First-principles data

r²SCAN+rVV10 with HSE06 band edges run on BN/MoSTe bilayer (remark: this method failed a lab check: barrier for holes) finished: valence band offset (MoSTe relative to BN) = 2.01 eV
r²SCAN+rVV10 with HSE06 band edges run on BiI₃/phosphorene bilayer (remark: this method failed a lab check: barrier for holes) finished: valence band offset (phosphorene relative to BiI₃) = 1.40 eV
r²SCAN+rVV10 with HSE06 band edges run on SiH/SbI₃ bilayer (remark: this method failed a lab check: barrier for holes) finished: valence band offset (SbI₃ relative to SiH) = -0.892 eV
r²SCAN+rVV10 with HSE06 band edges run on HfNCl/WSi₂N₄ bilayer (remark: this method failed a lab check: barrier for holes) finished: valence band offset (WSi₂N₄ relative to HfNCl) = 1.83 eV